Simulation summary

When Ag3SbS3 (P21/c) is calculated with r2SCAN + SOC, the undoped Seebeck coefficient at 900 K in the density-of-states scattering model is -746 μV/K.
When tetragonal MnPt5Cu2 (I4/mmm) is calculated with r²SCAN, the shear elastic modulus is 82.5 GPa, the elastic modulus is 220 GPa, the Poisson's ratio is 0.33, the volumetric mass density is 16.9 g/cm3, the B is 218 GPa and the universal anisotropic index is 0.54.
When CaCuMnTe3 (P21/m) is calculated with r2SCAN+rVV10, the average frequency weighted by the Ca partial VDOS is 141 1/cm, the average frequency weighted by the Cu partial VDOS is 119 1/cm, the average frequency weighted by the Mn partial VDOS is 139 1/cm and the average frequency weighted by the Te partial VDOS is 95 1/cm.
We ran r²SCAN on orthorhombic ScMgB4 (Immm) and found that its scandium 3d occupation number per atom is 1.8, its EF-referenced center of mass of the occupied Sc 3d partial DOS is -3.21 eV, its boron 2p occupation number per atom is 2.7 and its EF-referenced center of mass of the occupied B 2p partial DOS is -3.92 eV.
We ran r2SCAN+rVV10 on rhombohedral NaAc2TaS6 (R-3) and found that its principal EFG component Vzz at the Na site is 0.53 ×10²¹ V/m², its EFG asymmetry parameter η at the Na site is 0.00, its Na quadrupolar coupling magnitude is 1.34 MHz, its highest nuclear quadrupole resonance frequency of sodium is 0.670 MHz, its principal EFG component Vzz at the Ac site is 20.2 ×10²¹ V/m² and its EFG asymmetry parameter η at the Ac site is 0.00.
We ran r2SCAN on a learned potential's paths on Ba vacancy hopping in witherite (barium carbonate) (Pnma) (ion charge: 2, path: the easiest that leads in all three directions) and found that its activation energy for migration in all three dimensions is 1.56 eV.
We ran optB88-vdW on tetragonal Y3Ag2In (P4/mmm) and found that its near-Fermi-level density of states (DOS, window half-width ≈ 0.2 eV) is 0.820 states/eV per atom.
When CoN2F2 (P-3m1) is calculated with r2SCAN+rVV10, the average frequency weighted by the Co partial VDOS is 206 1/cm, the average frequency weighted by the N partial VDOS is 495 1/cm and the average frequency weighted by the F partial VDOS is 303 1/cm.
When an Al dopant on a Hg site (site 2 of 2) in tetragonal Hg3ZnSe4 (I-42m) (1 in 12) is calculated with PBEsol, the substitution energy is -0.93 eV.
We ran HSE06 + SOC on holes in Ca2InAlS5 (Cmc21) and found that its Seebeck coefficient (1e+18 cm⁻³ doping, 300 K) is 644 μV/K, its Seebeck coefficient (1e+19 cm⁻³ doping, 300 K) is 446 μV/K, its Seebeck coefficient (1e+20 cm⁻³ doping, 300 K) is 253 μV/K and its Seebeck coefficient (1e+21 cm⁻³ doping, 300 K) is 88 μV/K.
When NaLiNi(PO4)F (P21/c) is calculated with r2SCAN+U, the u_rms(Na) along a at 298 K is 0.119 Å, the u_rms(Na) along b at 298 K is 0.117 Å, the Na c-axis RMS displacement at 298 K is 0.124 Å, the u_rms(Li) along a at 298 K is 0.125 Å, the u_rms(Li) along b at 298 K is 0.113 Å and the Li c-axis RMS displacement at 298 K is 0.100 Å.
When Ti4P3 on 4H-SiC(000-1) is calculated with r2SCAN with HSE06 band edges (remark: this method failed its lab check), the n-type barrier height is 1.19 eV and the p-type barrier height is 1.95 eV.
When a F dopant on a Se site in tetragonal AgAl3As2Se2 (P-4m2) is calculated with HSE06, the (−1/+1) level relative to the valence band maximum is 1.04 eV and the (−1/+1) level's depth below the conduction band minimum is 1.02 eV.
When hole-type charge carriers in B20 RhSn is calculated with r2SCAN + SOC (remark: The undoped crystal's own electrons and holes change the coefficient by 10 μV/K or more up to 10²¹ per cm³ at 300 K, up to 10²¹ at 600 K and up to 10²¹ at 900 K, and the second set's often at heavier doping and lower temperature too. Those values hang on the overlap, and on giving electrons and holes the same relaxation time. HSE06 gives these bands no gap), the Seebeck coefficient (1e+18 cm⁻³ doping, 600 K) is 39 μV/K, the Seebeck coefficient (1e+19 cm⁻³ doping, 600 K) is 39 μV/K, the Seebeck coefficient (1e+20 cm⁻³ doping, 600 K) is 41 μV/K and the Seebeck coefficient (1e+21 cm⁻³ doping, 600 K) is 49 μV/K.
When P6_3/mmc Mg(0001)/Fm-3m Mg2Sn(111) is calculated with r2SCAN+rVV10, the shortest distance across the interface is 2.98 Å and the interface dipole is 0.538 eV.
When orthorhombic VCo5Ni6 (Immm) is calculated with r²SCAN, the Bader volume averaged over V sites is 9.1 Å3, the Bader volume averaged over Co sites is 10.7 Å3 and the Bader volume averaged over Ni sites is 11.2 Å3.
We ran HSE06 + SOC on orthorhombic Ca3VN3 (Cmcm) and found that its undoped Seebeck coefficient at 900 K in the density-of-states scattering model is -295 μV/K.
When cubic TiCo4Al (F-43m) is calculated with r²SCAN, the formation enthalpy is -0.24 eV/atom.
When a Mg dopant on a Cu site in cubic Cu6SnWSe8 (F-43m) is calculated with r2SCAN with HSE06 band edges (remark: further charges may be stable), the ZPL for capture of a valence-band hole (initial charge state 0) is 0.85 eV, the Franck-Condon shift dFC for capture of a hole by a center of charge 0 is 0.10 eV, the PL peak position for radiative hole capture by the 0 charge state is 0.74 eV and the emission linewidth at 300 K for hole capture by the 0 charge state is 0.17 eV.
We ran r²SCAN on rhombohedral Pd6BiSe (R-3m) and found that its DOS(EF) is 0.56 per eV per atom.
When tetragonal Rb2AgVSe4 (P4_2/nnm) is calculated with r2SCAN+rVV10, the volumetric mass density is 4.69 g/cm3, the formation energy with respect to competing phases is 69 meV atom⁻¹ and the cohesive energy Ec is 3.51 eV/atom.
When orthorhombic ScMgPt2 (Cmmm) is calculated with r²SCAN, the Sc 3d contribution to N(EF) in states per eV per Sc atom is 0.56 and the Pt 5d contribution to N(EF) in states per eV per Pt atom is 0.16.
When Pmmn CuTe(001)/Fd-3m LaPt2(100) is calculated with r2SCAN+rVV10, the shortest distance across the interface is 2.57 Å and the ΔΦ (CuTe relative to LaPt2) is 2.46 eV.
When 3C-SiC(001) covered by GdSi is calculated with r²SCAN, the γ_int is 1.95 J m⁻².